First-principles data

Calculations on Pt4Mn (C2/m) with r²SCAN yield a log moment slope with log volume of 0.44 and a hydrostatic bulk modulus of 232 GPa.